First-principles data

When a phosphorus vacancy (VP) in ordered GaSb0.5P0.5 (I-42d, #122) (in the growth that favours it most) is calculated with r²SCAN with HSE06 band edges, the E_form at the VBM (q = -3) is 5.43 eV.
When a sulfur antisite on the arsenic site (SAs) in ScAsS3 (Pnma, #62) (in the growth that favours it most) is calculated with r²SCAN+rVV10 with HSE06 band edges, the E_form at the VBM (q = +1) is 0.53 eV, the E_form at the VBM (q = 0) is 1.10 eV and the E_form at the VBM (q = -1) is 1.81 eV.
We ran r²SCAN+rVV10 with HSE06 band edges on substitutional fluorine on the tellurium site (FTe) in Ga4GeSb2Te (I-42m, #121) (in the growth that favours it most) and found that its E_form at the VBM (q = +1) is 1.79 eV, its E_form at the VBM (q = 0) is 2.40 eV, its E_form at the VBM (q = -1) is 2.61 eV, its E_form at the VBM (q = -2) is 3.72 eV and its E_form at the VBM (q = -3) is 4.33 eV.
When substitutional scandium on the germanium site (ScGe) in α-GeTe (in the growth that favours it most) is calculated with r²SCAN+rVV10 with HSE06 band edges (remark: further charges may be stable), the E_form at the VBM (q = +1) is 0.54 eV and the E_form at the VBM (q = 0) is 1.27 eV.
We ran r²SCAN+rVV10 with HSE06 band edges on substitutional oxygen on the sulfur site (OS) in delta-GeS2 (site 32g at 0.03 0.01 0.88, in the growth that favours it most) (remark: further charges may be stable) and found that its E_form at the VBM (q = +1) is 0.47 eV and its E_form at the VBM (q = 0) is 0.52 eV.
When substitutional fluorine on the selenium site (FSe) in Ag2CdSiSe2S2 (C2, #5) (in the growth that favours it most) is calculated with r²SCAN with HSE06 band edges, the E_form at the VBM (q = +1) is 0.17 eV, the E_form at the VBM (q = 0) is 1.61 eV and the E_form at the VBM (q = -1) is 2.64 eV.
We ran r²SCAN with HSE06 band edges on substitutional phosphorus on the germanium site (PGe) in LT-TiPtGe (in the growth that favours it most) (remark: further charges may be stable) and found that its E_form at the VBM (q = +1) is -0.32 eV and its E_form at the VBM (q = 0) is 1.29 eV.
We ran r²SCAN with HSE06 band edges on substitutional beryllium on the boron site (BeB) in β-CaB4O7 (site 4b at 0.25 0.82 0.02, in the growth that favours it most) (remark: further charges may be stable) and found that its E_form at the VBM (q = 0) is 1.53 eV and its E_form at the VBM (q = -1) is 3.30 eV.